DFT results

With r2SCAN+rVV10, we obtain for CuPRa (P6_3/mmc, hexagonal) an E_form of -0.75 eV per atom.